SevenNet-l3i5 (machine-learned potential) predicts that MgSiAs2 [Pna21] has a unit cell volume (16 atoms) of 387.7 Å³.
r2SCAN+rVV10 predicts that inverse perovskite InTi3N has a cell volume of 73.15 Å³ and a number of formula units Z of 1.
GGA-PBE predicts that Ga2AlAs3 [Imm2] has a unit cell volume (Z = 2) of 286.3 Å³.
r²SCAN predicts that Li8GeO6 [P63cm] has a unit-cell volume (Z = 2) of 276.8 Å³.
GGA-PBEsol gives Na2CuSbS4 [Fmm2] (remark: doubtful: it relaxed to a cell whose proportions differ from the given one's by over 8%) a cell volume (Z = 4) of 768.1 Å³ and a volume per atom of 24.00 Å³.
r²SCAN predicts that LaH3 [P63cm] has a conventional cell volume of 292.6 Å³, a number of formula units Z of 6 and a volume per atom of 12.19 Å³.
GGA-PBEsol predicts that NiCoB2 [Amm2] has a unit cell volume (Z = 2) of 61.63 Å³ and a volume per atom of 7.704 Å³.
r²SCAN gives TaMgN2 [P63/mmc] a unit cell volume of 82.64 Å³ and a number of formula units Z of 2.
r²SCAN predicts that NiTmGe [Pnma] has a unit cell volume (Z = 4) of 202.6 Å³.
r2SCAN+rVV10 predicts that NaAgNi2V2O8 [P21/m] has a volume of the conventional unit cell (28 atoms) of 347.8 Å³ and a volume per atom of 12.42 Å³.
GFN1-xTB (tight binding) gives hcp Pt [P63/mmc] (remark: doubtful: it relaxed to a cell whose proportions differ from the given one's by over 8%) a volume of the conventional unit cell of 35.31 Å³ and a number of atoms in the cell of 2.
MACE-MPA-0 (machine-learned potential) gives TiHfSi2 [P21/m] a volume of the conventional unit cell (8 atoms) of 128.1 Å³.
r2SCAN+rVV10 gives Re4Li4O8BrF15 [Pm] a unit-cell volume (32 atoms) of 425.6 Å³.
r²SCAN gives HfZrSi2 [Pmc21] a cell volume V of 138.3 Å³ and a number of atoms in the cell of 8.
GFN1-xTB (tight binding) predicts that AlGa3PAs3 [Amm2] has a unit cell volume of 367.9 Å³, a number of formula units Z of 2 and a volume per atom of 23.00 Å³.
r2SCAN+rVV10 predicts that BaLa7As6S2 [Pmmm] has a unit cell volume (Z = 2) of 935.7 Å³.
r²SCAN gives EuCu [Pnma] a cell volume V of 198.5 Å³ and a number of formula units Z of 4.
r²SCAN gives CaSr6H12Br2 [P-6] a unit cell volume of 340.8 Å³ and a number of atoms in the cell of 21.
HSE06+D3 predicts that ZrHfS6 [Pm] has a unit cell volume of 157.3 Å³ and a number of formula units Z of 1.
GGA-PBEsol predicts that AlFe2Nb [P4/mmm] has a volume of the conventional unit cell of 50.67 Å³ and a number of formula units Z of 1.
rVV10 gives Fe2Te [Cmcm] a cell volume (12 atoms) of 217.7 Å³.
OFR2 gives AlAgZr2 [P4/mmm] a cell volume (Z = 1) of 75.82 Å³.
r2SCAN+U gives CrOF2 [Cc] a unit cell volume of 173.9 Å³, a number of atoms in the cell of 16 and a volume per atom of 10.87 Å³.
AM05 gives SnIn2Au3 [C2/m] a volume of the unit cell of 247.4 Å³ and a number of formula units Z of 2.
r²SCAN gives NaLiIn2Se4 [C2221] a cell volume V (32 atoms) of 949.8 Å³.
rigid-ion Morse (force field) predicts that post-perovskite SnCaO3 has a unit-cell volume (Z = 4) of 243.2 Å³ and a volume per atom of 12.16 Å³.
GGA-PBEsol predicts that Lu4S4TeSe [C2/m] has a unit-cell volume of 520.3 Å³ and a number of atoms in the cell of 20.
rev-vdW-DF2 predicts that TiHf3S8 [R-3m] has a volume of the unit cell (hexagonal axes) of 786.4 Å³ and a number of formula units Z of 3.
r²SCAN predicts that Ga2InAuBa [Imm2] has a unit-cell volume of 243.1 Å³, a number of formula units Z of 2 and a volume per atom of 24.31 Å³.
GGA-PBE predicts that Al4CoNd [Pmma] has a cell volume V of 213.1 Å³ and a number of atoms in the cell of 12.
GGA-PBEsol gives Pd [Fm-3m] a volume of the conventional unit cell (4 atoms) of 58.84 Å³.
vdW-DF3-opt1 predicts that Br [C2/m] has a unit cell volume of 122.7 Å³, a number of atoms in the cell of 4 and a volume per atom of 30.66 Å³.